Calculated properties

CuPt3Al8 (Pm-3m); OFR2; ΔEf: -0.74 eV per atom
Zn2C3 (C2/m); RPA@r2SCAN; ΔEf: 0.56 eV per atom
CuPtBa2 (P21/m, monoclinic); DFT-LDA; ΔEf: -0.42 eV per atom
HfZrN2 (P-6m2), started as P-6m2; r²SCAN; ΔEf: -1.96 eV per atom